Simulation summary

Li₂CeP₂ (space group P3̄m1) | the Bethe-Salpeter equation for an X-ray absorption spectrum (on r²SCAN's bands) | Bethe–Salpeter P 1s photoabsorption cross section at the lowest-energy peak: 0.17 Mb